Calculated properties

compound & symmetry & functional & remark & result \\
\hline
FeW3Co2Ni2 & Cmm2 & PBEsol & - & unit cell volume 196.1 Å³; number of atoms in the cell 16; volume per atom 12.26 Å³ \\
rock-salt BaS & Fm-3m & r²SCAN+rVV10 & - & volume of the conventional unit cell 261.2 Å³; number of formula units Z 4 \\
SnGe4Se2Te3 & Cm, no. 8 & PET-MAD-S 1.6 (machine-learned potential) & - & unit cell volume 547.4 Å³; number of formula units Z 2 \\
CoAgSn4 & P4/mmm, no. 123 & mBEEF & - & unit cell volume (6 atoms) 131.5 Å³ \\
NiPdAuIn & Pmmm, no. 47 & r2SCAN & - & unit cell volume 62.24 Å³; number of formula units Z 1 \\
La3CrPbO8 & Cmcm, no. 63 & PBE+U & - & unit cell volume 852.8 Å³; number of atoms in the cell 52 \\
Th3IrO4H4 & P4/mmm, no. 123 & r²SCAN+rVV10 & - & conventional cell volume (24 atoms) 288.5 Å³; volume per atom 12.02 Å³ \\
TaTi2PtSi4 & Pmmm, no. 47 & PET-OMat-S (machine-learned potential) & - & volume of the unit cell (Z = 1) 120.2 Å³ \\
MgB2Te2Cl2 & P3m1 & r²SCAN+rVV10 & - & unit cell volume (Z = 1) 150.4 Å³ \\
kutnahorite (CaMn(CO3)2) & - & r2SCAN & - & unit-cell volume (hexagonal axes, 30 atoms) 335.4 Å³; volume per atom 11.18 Å³ \\
Cs2PbICl3 & I4mm, no. 107 & r²SCAN+rVV10 & - & volume of the conventional unit cell 573.3 Å³; number of atoms in the cell 14; volume per atom 40.95 Å³ \\
In2AlGaB2P6 & P1, no. 1 & PET-OMat-S (machine-learned potential) & - & conventional cell volume (12 atoms) 226.5 Å³ \\
YCuSeTe & R-3m, no. 166 & MACE-MPA-0 (machine-learned potential) & doubtful: it relaxed to a cell whose proportions differ from the given one's by over 8% & unit-cell volume (hexagonal axes) 764.8 Å³; number of atoms in the cell 24 \\
Mn13Co2 & C2/m, no. 12 & r2SCAN & doubtful & volume of the conventional unit cell (30 atoms) 407.3 Å³; volume per atom 13.58 Å³ \\
Ni2HgIn & Fm-3m & PBEsol & - & volume of the conventional unit cell 236.6 Å³; number of atoms in the cell 16 \\
Pd3In4 & R-3m, no. 166 & PBEsol & - & unit cell volume (hexagonal axes) 434.0 Å³; number of atoms in the cell 21 \\